We ran DFT-r2SCAN on Mg$_{7}$In$_{12}$Sn (space group R-3, No. 148) and found that its unit cell volume (hexagonal axes) is 1463 Å³, its number of formula units Z is 3 and its volume per atom is 24.39 Å³.
We ran r2SCAN+rVV10 on In4SnTeSe4 (space group R3m) and found that its volume of the conventional unit cell (hexagonal axes, Z = 3) is 927.3 Å³.
When potassium lutetium sulfide (space group P6$_{3}$/mmc, No. 194) is calculated with DFT-HSE06, the volume of the unit cell is 199.9 Å³, the number of formula units Z is 2 and the volume per atom is 24.98 Å³.
When Sr$_{3}$La$_{3}$Sc$_{3}$Ge$_{2}$SiO$_{18}$ (space group P3, No. 143) is calculated with DFT-r2SCAN, the conventional cell volume (30 atoms) is 357.3 Å³.
When MoSi2-type Ti2Pd (space group I4/mmm) is calculated with MEAM (force field) (remark: doubtful: it relaxed to a cell whose proportions differ from the given one's by over 8%), the unit cell volume (Z = 2) is 96.49 Å³.
We ran PET-OMAD-S (machine-learned potential) on Pb$_{3}$Sn$_{2}$S$_{3}$Te$_{2}$ (space group R3m, No. 160) and found that its unit-cell volume (hexagonal axes) is 832.4 Å³, its number of atoms in the cell is 30 and its volume per atom is 27.75 Å³.
We ran DFT-HSE06 on KHgPdAlS$_{4}$ (space group I-4, No. 82) and found that its conventional cell volume (Z = 2) is 358.6 Å³.
We ran DFT-r2SCAN on InAlO$_{3}$ (space group R3m, No. 160) and found that its cell volume V (hexagonal axes) is 163.0 Å³ and its number of atoms in the cell is 15.
When O'3-NaNiO2 (space group C2/m) is calculated with r2SCAN+U, the unit cell volume (8 atoms) is 78.72 Å³.
We ran r2SCAN+rVV10 on RbPbSbF$_{6}$ (space group Imm2, No. 44) and found that its cell volume V is 307.4 Å³ and its number of atoms in the cell is 18.
We ran DFT-r2SCAN on Hf2IrPd3 (space group P4mm) and found that its unit-cell volume is 100.6 Å³ and its number of formula units Z is 1.
We ran DFT-r2SCAN on PTO (space group P4mm, No. 99) and found that its unit cell volume is 64.52 Å³ and its number of atoms in the cell is 5.
We ran DFT-PBEsol on Ti6BSi2 (space group P-62m) and found that its conventional cell volume is 128.5 Å³ and its number of formula units Z is 1.
When SrLuCo4Ge4 (space group Cmmm) is calculated with optPBE-vdW, the cell volume is 330.4 Å³ and the number of atoms in the cell is 20.
We ran PET-OMat-S (machine-learned potential) on CuMnO$_{2}$ (space group P-1, No. 2) and found that its conventional cell volume is 48.48 Å³ and its number of formula units Z is 1.
We ran DFT-PBEsol on ZrTiV$_{3}$Ir (space group R3m, No. 160) and found that its volume of the unit cell (hexagonal axes) is 276.0 Å³, its number of atoms in the cell is 18 and its volume per atom is 15.34 Å³.
When HfZn2Al (space group P4/mmm) is calculated with DFT-r2SCAN, the cell volume V (Z = 1) is 64.44 Å³.
When zinc metastannate (space group R3c, No. 161) is calculated with DFT-PBE, the volume of the conventional unit cell (hexagonal axes, 30 atoms) is 352.6 Å³.
When Sr$_{2}$Pb$_{2}$GdCu$_{3}$O$_{8}$ (space group P4/mmm, No. 123) is calculated with DFT-r2SCAN, the volume of the conventional unit cell (Z = 1) is 230.2 Å³.
When Ca$_{3}$Fe$_{2}$O$_{6}$ (space group R-3c, No. 167) is calculated with MACE-MPA-0 (machine-learned potential), the volume of the conventional unit cell (hexagonal axes, Z = 6) is 809.8 Å³.
When Ga$_{5}$Al$_{2}$P$_{5}$Sb$_{2}$ (space group R3m, No. 160) is calculated with DFT-r2SCAN, the unit-cell volume (hexagonal axes) is 951.8 Å³, the number of formula units Z is 3 and the volume per atom is 22.66 Å³.
When Rh$_{5}$PtAl$_{6}$ (space group Cmmm, No. 65) is calculated with SevenNet-l3i5 (machine-learned potential), the cell volume (Z = 2) is 331.1 Å³.
When Sn3SiGe3C3 (space group Cm) is calculated with DFT-PBEsol, the cell volume (Z = 2) is 348.4 Å³ and the volume per atom is 17.42 Å³.
We ran DFT-PBE on ordered PbS$_{0.5}$Se$_{0.5}$ (space group R-3m, No. 166) and found that its volume of the unit cell (hexagonal axes, 12 atoms) is 342.6 Å³.